formula & space group & system & functional & result \\
\hline
Ta3W2Mo2P7 & P3m1 & Ti substituting for W (site 1 of 2), 1 in 6 & HSE & density of states within about 0.4 eV of the Fermi level 0.297 states/eV per atom \\
cubic Cs$_{2}$PbHgCl$_{6}$ (cesium lead mercury chloride) & Fm-3m & - & PET-MAD-S 1.6+D3(BJ) (machine-learned potential) & energy of formation -1.7 eV per atom \\